Calculated properties

r2SCAN+rVV10 run on Si-Y-O-N glass (cation ratio Si:Y = 61:39, N/(N+O) = 0.2) (remark: a learned potential made the glass; this method failed its lab check; its conductivities tend to be low) finished: AF thermal conductivity at 600 K = 0.922 W m-1 K-1
r2SCAN with HSE06 band edges run on Ti3Ba4O10 in Fmm2, N_O center, 8d site (0.24, 0, 0.27) finished: 300 K emission peak width (FWHM) for capture of a CBM electron by the 0 charge state = 0.67 eV
r2SCAN+rVV10 run on P-3m1 Ta2C(01-11) on Pmn21 Te2SO7(110) finished: closest atomic contact across the interface = 1.99 angstrom, interfacial dipole = 0.03 eV
HSE06 run on Al2Pd3Hf in P-3m1 finished: density of states within about 0.4 eV of the Fermi energy = 0.351 states/eV per atom
r2SCAN run on (101) AlAu2La2 surface in P4/mbm, film thickness 10.8 Å finished: specific surface energy = 1.01 J m-2
r2SCAN run on AgPd12Y3 in P4/mmm finished: G-modulus = 48.7 GPa, tensile modulus = 131 GPa, negative ratio of transverse to axial strain = 0.35, calculated density = 10.2 g cm⁻³, bulk modulus = 141 GPa, universal anisotropy index (5G_V/GR + KV/KR − 6) = 1.1
r2SCAN run on MgNb4C2As in P-6m2, using the Nb4ZnC2As cell parameters finished: density of states within about 0.2 eV of the Fermi energy = 0.296 states/eV per atom
PBE+D3 run on AlGdO3 perovskite in Pnma finished: formation energy per atom = -3.37 eV atom⁻¹ [measured: formation enthalpy -1785 kJ/mol (perovskite, 298 K)]